| compound | symmetry | system | theory | remark | no. of unpaired electrons for defect charge +1 | no. of unpaired electrons for defect charge 0 | no. of unpaired electrons for defect charge -1 |
|---|---|---|---|---|---|---|---|
| C17H17NO4Zn | #5 | vacant N site | r²SCAN+rVV10 with HSE06 band edges | - | 0.00 | 1 | 0.00 |
| Ag2NO3Br | #62 | F-on-O substitution, Wyckoff site 4c, atomic coordinates 0.29, 0.25, 0.71 | r²SCAN with HSE06 band edges | By its imaginary polar vibration the perfect crystal would distort at 0 K, and these numbers are for the undistorted form | 0.00 | 1 | 0.00 |